Compound & Symmetry & Method & Total spin moment [μB/formula unit] \\
\hline
zirconium pentatelluride & Cmcm & r²SCAN+rVV10 & 0.00 \\